DFT results

Within MACE-MPA-0 (machine-learned potential), monoclinic Y2HfGeO7 (Cm) is found to have a volume of the unit cell of 568.0 Å³, a number of formula units Z of 4 and a volume per atom of 12.91 Å³. Within GGA-PBEsol, AgAsS (Pnma) is found to have a volume of the unit cell of 271.9 Å³ and a number of formula units Z of 4. Zr5Ni2Au (P-4m2) was studied in GAM, where its volume of the unit cell equals 154.3 Å³ and its number of formula units Z equals 1. Sr2TeI2 (R-3m) was studied in r2SCAN+rVV10, where its volume of the unit cell (hexagonal axes) equals 628.0 Å³ and its number of atoms in the cell equals 15.